We ran EAM (force field) on CoPt₂Ni (space group Cm) and found that its cell volume V is 101.9 Å³, its number of formula units Z is 2 and its volume per atom is 12.74 Å³.